| compound | symmetry | system | functional | TC from Jij fitted to HSE06 energies of spin configurations [K] |
|---|---|---|---|---|
| Fe₁₁O₁₆ | Pm | transition: Curie | HSE06 fit to orders, Monte Carlo | 530 |